DFT results

Na3AgCd2Bi2O [Immm], (015) surface; DFT-r2SCAN; E_vac − E_F: 3.53 eV
Gd3ScO [Pm-3m, cubic], under biaxial strain of +1.2% in the (001) plane; rMS-RPBEl (remark: not the ground state); mean density of states in a window of roughly ±0.2 eV centred on E_F: 0.938 states/eV per atom; spin polarization near the Fermi level: -23.85 %; maximum spin magnetic moment on a single atom: 6.986 μ_B
L-Mg2NF, Li-on-Mg substitution (Li_{Mg}); r2SCAN with HSE06 band edges (remark: further charges may be stable); luminescence band width at 300 K for capture of an electron by the defect with charge 0: 0.62 eV
YbSi2(10-11) on InS(100); r2SCAN+rVV10; shortest interfacial contact distance: 2.17 Å; interfacial dipole shift: -1.09 eV
C16H16BLiO20 [I-4]; r2SCAN+rVV10; energy offset between the first and second valence bands: 0.02 eV
KNa2ZnH5 [Immm, orthorhombic], under biaxial strain of -0.5% in the (001) plane; TASK; calculated smallest valence-to-conduction band gap at the same k-point: 3.611 eV
Ba4Zr3O10 [I4/mmm, tetragonal], Al-on-Zr substitution (Al_{Zr}), 4e Wyckoff site, (x, y, z) = (0, 0, 0.14); r2SCAN with HSE06 band edges (remark: further charges may be stable); acceptor ionization energy (0/-): 1.15 eV; E_c − ε(0/-): 3.53 eV
NbAgCo3Ni [R3m, rhombohedral], under biaxial strain of +1.5% in the (0001) plane; DFT-PBEsol; average volume per atom: 12.4 Å^3/atom
ilmenite-type MnIrO3; mBEEF (remark: not the ground state; doubtful: it includes the strain energy of another functional's geometry); heat of formation: -1.19 eV atom⁻¹
Zr2V2GeSi [P4mm, tetragonal]; DFT-r2SCAN; heat of formation: -0.78 eV atom⁻¹
neodymium formate (Nd(HCO2)3) [R3m, rhombohedral]; DFT-r2SCAN; avg. Bader charge (Nd): 2.36 e; avg. Bader charge (H): 0.12 e; avg. Bader charge (C): 1.68 e; avg. Bader charge (O): -1.30 e
AgBSe2 [P-1], (01-1) surface, ending in Se over B and Ag, from the bulk band edges; DFT-HSE06; surface EA: 4.28 eV
AlP(100)/SrBi2Ta2O9(100) interface; r2SCAN+rVV10 with HSE06 band edges; VBO (film relative to the substrate): 2.08 eV; CBO (film relative to the substrate): 0.606 eV
barium iridate (BaIrO3) [Cmcm, orthorhombic]; DFT-r2SCAN; average Bader volume per Ba atom: 20.3 Å³; average Bader volume per Ir atom: 12.8 Å³; average Bader volume per O atom: 11.5 Å³
α-calcium digermanide; DFT-r2SCAN; imaginary part of the dielectric constant due to interband transitions at 3 eV: 26; imaginary part of the dielectric constant due to interband transitions at 5 eV: 9.4
Y2Ni9Ga [Cmmm]; DFT-r2SCAN; density ρ: 7.95 g cm⁻³; energy relative to competing phases: 4 meV per atom; E_coh per atom: 4.79 eV atom⁻¹; DOS at E_F: 0.72 per eV per atom
beta-bismuth arsenate; DFT-r2SCAN; rms displacement of Bi along c at 298 K: 0.095 Å; square root of the mean-square displacement (MSD) of Bi along an axis normal to c at 298 K: 0.090 Å; rms displacement of As along c at 298 K: 0.074 Å; square root of the mean-square displacement (MSD) of As along an axis normal to c at 298 K: 0.064 Å; rms displacement of O along c at 298 K: 0.092 Å; square root of the mean-square displacement (MSD) of O along an axis normal to c at 298 K: 0.091 Å
AuPt3 [Pmmm], on the lattice of RhPt3; DFT-PBEsol; electrical resistivity at 300 K: 8.0 uOhm cm
InGa2N3 [Cmc21, orthorhombic], Si-on-Ga substitution (Si_{Ga}); DD-RSH-CAM (remark: further charges may be stable); ε(+/0) − E_v: 2.41 eV; donor ionization energy (+/0): 0.02 eV
lanthanum yttrium oxide (LaYO3) [P-6m2, hexagonal], under biaxial strain of -0.8% in the (0001) plane; MACE-MPA-0+D3(BJ) (machine-learned potential); average volume per atom: 20.4 Å^3/atom
YAg(CO3)2 [C2/c, monoclinic], electrons; HSE06 + SOC; S (900 K, doping 1e+18 cm⁻³): -612 μV K⁻¹; S (900 K, doping 1e+19 cm⁻³): -414 μV K⁻¹; S (900 K, doping 1e+20 cm⁻³): -223 μV K⁻¹; S (900 K, doping 1e+21 cm⁻³): -72 μV K⁻¹
Cs2Rb3Br5 [C2/m, monoclinic], O-on-Br substitution (O_{Br}), most favourable growth environment for this defect, position 4i, (x, y, z) = (0.21, 0, 0.3); r2SCAN+rVV10 with HSE06 band edges; ΔE_f(q = +2) with the Fermi energy at the VBM: -0.66 eV; ΔE_f(q = +1) with the Fermi energy at the VBM: -0.63 eV; ΔE_f(q = 0) with the Fermi energy at the VBM: 0.79 eV; ΔE_f(q = -1) with the Fermi energy at the VBM: 4.04 eV
VWTc2(221) surface [Fm-3m, cubic]; DFT-r2SCAN; specific surface energy: 3.25 J/m²
barium chromate(V) (Ba3Cr2O8) [Cc, monoclinic]; r2SCAN+U; average electron effective mass: 26.00 m_e